Computed values

r²SCAN+rVV10 run on Ba2InSbO (space group P2_1/m, no. 11) finished: slope of Eg versus pressure = -71.7 meV/GPa, theoretical band gap volume deformation potential = 2.51 eV, theoretical direct-gap volume deformation potential aV = 2.30 eV, bulk modulus B = 35.0 GPa
r²SCAN run on Sc4Zn2GaAl (space group R-3m) finished: ρλ along the worst axis = 24.4 ×10⁻¹⁶ Ω m²